Ba3Ir (P6_3/mcm) by r2SCAN+rVV10 => computed bandgap energy 0.00 eV
TiMo3Si2C6 (P3m1) by HSE06 => computed bandgap energy 0.00 eV
RbK2GdNb2O8 (P-3m1) by HSE06 => computed bandgap energy 5.86 eV
CoSc2IO8 (Cmmm) by r²SCAN => computed bandgap energy 1.22 eV